{"compound": "Zn2GeTe4", "space_group": "C2, monoclinic", "method": "PET-OMAD-S (machine-learned potential)", "cell volume [Å³]": 405.6, "number of formula units Z": 2}
{"compound": "Al2AgAu2Ca", "space_group": "P-3m1, trigonal", "method": "SevenNet-0 (machine-learned potential)", "cell volume (Z = 1) [Å³]": 120.4}
{"compound": "PbCsIBr2", "space_group": "P4/mbm, tetragonal", "method": "r2SCAN meta-GGA", "cell volume [Å³]": 429.4, "number of atoms in the cell": 10}
{"compound": "GaRh2Zr", "space_group": "Immm, orthorhombic", "method": "SG4", "cell volume (Z = 2) [Å³]": 122.1, "volume per atom [Å³]": 15.26}
{"compound": "Ta3C2", "space_group": "Cmcm, orthorhombic", "method": "SevenNet-l3i5 (machine-learned potential)", "cell volume (Z = 4) [Å³]": 252.8}
{"compound": "InZn6SrBa", "space_group": "P3m1, trigonal", "method": "r2SCAN meta-GGA", "cell volume (9 atoms) [Å³]": 198.7}
{"compound": "chalcopyrite CuInSe2", "space_group": "I-42d", "method": "optB88-vdW", "cell volume [Å³]": 405.8, "number of formula units Z": 4, "volume per atom [Å³]": 25.36}
{"compound": "W4SO7", "space_group": "R3, rhombohedral", "method": "r2SCAN meta-GGA", "cell volume (hexagonal axes) [Å³]": 396.1, "number of atoms in the cell": 36, "volume per atom [Å³]": 11.00}
{"compound": "Co2Si", "space_group": "Pnma", "method": "revTPSS", "cell volume [Å³]": 122.6, "number of atoms in the cell": 12}
{"compound": "Al2ThSi2", "space_group": "I4/mmm, tetragonal", "method": "r2SCAN meta-GGA", "cell volume (Z = 2) [Å³]": 184.7, "volume per atom [Å³]": 18.47}
{"compound": "Mg2Si", "space_group": "Fm-3m, cubic", "method": "PBEsol+D3(BJ)", "cell volume (12 atoms) [Å³]": 243.8}
{"compound": "AgScPBr", "space_group": "R3m", "method": "MACE-MPA-0 (machine-learned potential)", "cell volume (hexagonal axes) [Å³]": 297.6, "number of atoms in the cell": 12}